Simulation summary

When the AlGaAs2 (110)–NbCrN interface is calculated with r²SCAN with HSE06 band edges (remark: this method failed its lab check), the Φ_Bn is 0.85 eV and the Φ_Bp is 0.89 eV.